First-principles data

With r²SCAN+rVV10, we obtain for RbHgF$_3$(110) (Pm-3m) grown on MoTe$_2$(0001) (P6$_3$/mmc) a work of separation of 0.329 J/m², a shortest distance across the interface of 2.95 angstrom and an interface dipole potential of 0.433 eV.
With r²SCAN+U, we obtain for a random substitutional alloy of SrFe$_{0.5}$Mo$_{0.5}$O$_3$ in Pm-3m a ΔE$_{mix}$ of -124.6 meV per atom, a regular-solution interaction parameter of -2.492 eV per shared site, a spin magnetisation per atom of 0.00 μB per atom, a volumetric mass density of 5.67 g/cm3 and a volume in excess of the Vegard's law prediction of 2.1 %.